DFT results

When CaYAgIn in F-43m is calculated with r²SCAN, the Ca 3d partial density of states at the Fermi level per eV per Ca atom is 0.39, the Y 4d partial density of states at the Fermi level per eV per Y atom is 0.83, the Ag 4d partial density of states at the Fermi level per eV per Ag atom is 0.068, the In 5s partial density of states at the Fermi level per eV per In atom is 0.014 and the In 5p partial density of states at the Fermi level per eV per In atom is 0.70.
When Zr₂PtPd in Cmmm (on the lattice of Ti2PtPd) is calculated with GGA-PBEsol, the electron-phonon coupling strength λ is 0.461 and the electron MFP at 300 K is 7.369 nm.
When Sr₂Pt₃O₈ in C2/m is calculated with HSE, the theoretical smallest direct band-gap energy E_g,dir is 2.93 eV, the theoretical fundamental gap including spin–orbit effects is 2.90 eV and the theoretical direct band gap with SOC is 2.99 eV.
When the (001) facet of Pb₃TiO₅ in P2₁ is calculated with r²SCAN, the surface formation energy is 0.38 J/m2.
We ran r²SCAN+rVV10 on HgZn₄Te₃Se₂ in P1 and found that its net spin moment is 0.00 μ_B/atom.
When RbAg₄Cu₃F₁₂ in Im-3 is calculated with r²SCAN+U, the volume per atom is 14.6 Å^3/atom.
We ran r²SCAN+rVV10 on non-crystalline Ta–Ti–O (24 at.% Ta, 5.3 at.% Ti and 70.7 at.% O) (remark: a learned potential made the glass) and found that its high-frequency dielectric constant ε_∞ is 4.47 and its zero-frequency dielectric constant is 20.3.
When Ni₄InSb in C2/m is calculated with r²SCAN, the theoretical electronic band gap is 0.00 eV.
We ran r²SCAN on Li4In3RhO8 in R-3m and found that its closest Rh–O contact distance is 2.10 Å, its closest In–O contact distance is 2.17 Å and its closest Li–O contact distance is 2.20 Å.
When Ti₆CuGa₅ in Cmmm is calculated with r²SCAN, the electric field gradient V_zz at Cu is -2.49 ×10²¹ V/m², the Cu-site field-gradient asymmetry parameter is 0.08, the Cu quadrupolar coupling constant C_Q (absolute value) is 13.2 MHz and the Cu NQR frequency ν_NQR (highest line) is 6.62 MHz.
When Sr₂CoZrO₆ in Fm-3m is calculated with r²SCAN+U, the volume per atom is 12.2 Å^3/atom.
We ran r²SCAN+rVV10 on amorphous Ge38Sb26Se36 (remark: a learned potential made the glass) and found that its density is 5.18 g/cc.